Calculated properties

CeVO4 in I41/amd | RPBE | magnetic moment: 1.00 μB/formula unit
Sc3Cu4 in I4/mmm | rev-vdW-DF2 (remark: other calculations of this phase find no net moment) | total spin moment per formula unit: 0.81 μB
monoclinic CuLiN4P2 in Pc | r2SCAN meta-GGA | total spin moment per formula unit: 0.00 μB
hexagonal magnesium carbodiimide in P63/mmc | r2SCAN meta-GGA | magnetic moment: 0.00 μB per formula unit
rhombohedral Be8Ni9Y2 in R-3m | r2SCAN meta-GGA | net moment m per formula unit: 0.00 μB
trigonal O6PuTh2 in P-3m1 | r2SCAN+U | total spin moment: 4.00 μB per formula unit
rhombohedral Br5InTl4 in R-3m | r2SCAN+rVV10 | magnetic moment: 0.00 μB/formula unit
Sr2Pd2In in C2/c | r2SCAN+rVV10 | total magnetic moment per formula unit: 0.00 μB